Simulation summary

Hf5Zr [P-62m] / r2SCAN / number of interstitial electrons per formula unit 0.03
La4MgIr [F-43m] / r2SCAN / number of interstitial electrons per formula unit 0.16